Computed values

r²SCAN+rVV10 gives Ga2TeS2 (I41md) a sum of the 0 K compliance matrix elements S11 and S12 of 13.4 1/TPa, an elastic compliance S13 at 0 K of -3.57 1/TPa and an elastic compliance S33 at 0 K of 18.5 1/TPa.